Crystal	Space group	Case	Method	Work function [eV]
Mn3Sn2	Pnma	(001) surface, ending in Sn over Mn	DFT-r2SCAN	4.25